Calculated properties

compound; symmetry; functional; result
Fe3B2; P4/mbm, no. 127; PET-OMat-S (machine-learned potential); "volume of the unit cell 86.58 Å³; number of atoms in the cell 10"
YAlO3; R-3c, no. 167; LDA; "unit cell volume (hexagonal axes) 291.7 Å³; number of atoms in the cell 30"
Ti3Nb2Mn6Sn; P-3m1; r2SCAN; unit cell volume (Z = 1) 185.0 Å³
Al4SbP3; P-43m; PBE; unit-cell volume (8 atoms) 183.6 Å³
SrCa2RhIn; P4/mmm, no. 123; r2SCAN; cell volume (Z = 1) 156.8 Å³
La3Y2Sc4Ga6; F222; r2SCAN; "unit cell volume 1519 Å³; number of formula units Z 4"
TiO2(B); C2/m; PBE; cell volume V (24 atoms) 292.8 Å³
K2Ge2Br4ICl; Pm, no. 6; SCAN; "conventional cell volume 342.2 Å³; number of formula units Z 1"